LiIrAsP in P6_3mc, no. 186 by r2SCAN meta-GGA → density 8.46 g/cm³, energy above competing phases 227 meV/atom, cohesive energy 4.27 eV/atom, states at Fermi level 0.03 per eV per atom
CaAlSi4 in R-3m, no. 166 by r2SCAN meta-GGA → density 2.37 g/cm³, energy above competing phases 53 meV/atom, cohesive energy 4.26 eV/atom, states at Fermi level 0.05 per eV per atom
Rb2NpO4 in I4/mmm, no. 139 by r²SCAN+rVV10 → density 6.13 g/cm³, energy above competing phases -122 meV/atom, cohesive energy 5.31 eV/atom
Co12PdCu2 in C2/m, no. 12 by r2SCAN meta-GGA → density 9.29 g/cm³, cohesive energy 4.55 eV/atom, states at Fermi level 0.64 per eV per atom
Ti3WN4 in Pm-3m, no. 221 by r2SCAN meta-GGA → density 8.28 g/cm³, cohesive energy 6.59 eV/atom, states at Fermi level 0.49 per eV per atom
Ga2Se3 in P61 by r2SCAN meta-GGA → density 4.92 g/cm³, energy above competing phases -16 meV/atom, cohesive energy 3.35 eV/atom; vs experiment: Ga2Se3 (phase not stated): cohesive energy 3.37 eV per atom (heats of formation)
Ti7V6N13 in R-3 by r2SCAN meta-GGA → density 5.65 g/cm³, energy above competing phases 27 meV/atom, cohesive energy 6.38 eV/atom, states at Fermi level 0.27 per eV per atom
glassy 40.3In2O3–28.8ZnO–27.3MgO–3.6Ga2O3 (mol%) by r²SCAN+rVV10 (remark: a learned potential made the glass) → density 6.05 g/cm³